First-principles data

## BaCuSn3 [#107]
optPBE-vdW results
conventional cell volume (Z = 2): 279.6 Å³

## Bi7S12Sb [#6]
HSE06+D3 results
cell volume V: 500.3 Å³
number of atoms in the cell: 20
volume per atom: 25.02 Å³

## Cs2NaAlH6 [Fm-3m]
DFT-PBEsol results
conventional cell volume: 608.9 Å³
number of formula units Z: 4
volume per atom: 15.22 Å³

## rocksalt FRb
AM05 results
unit cell volume: 184.9 Å³
number of atoms in the cell: 8
volume per atom: 23.12 Å³

## MnRhCoAl [F-43m]
HSE12s results
remark: doubtful
cell volume: 222.3 Å³
number of formula units Z: 4

## GaIn2Mg6 [#189]
PET-OMat-S (machine-learned potential) results
cell volume (Z = 1): 199.7 Å³
volume per atom: 22.19 Å³

## BaAgGaGe2 [I-4m2]
r²SCAN+SOC results
unit-cell volume (Z = 2): 228.9 Å³

## Ni2H [P-3m1]
DFT (r2SCAN) results
cell volume: 23.04 Å³
number of formula units Z: 1

## Mo3Nb2 [#12]
hybrid DFT (HSE06) results
volume of the conventional unit cell: 162.1 Å³
number of formula units Z: 2

## LaB2C [R-3m]
DFT (r2SCAN) results
conventional cell volume (hexagonal axes): 466.7 Å³
number of atoms in the cell: 36

## MgO2Sn [#99]
vdW-DF-cx results
cell volume: 69.93 Å³
number of formula units Z: 1

## Cr3IrN [#115]
DFT-PBEsol results
cell volume (5 atoms): 53.90 Å³
volume per atom: 10.78 Å³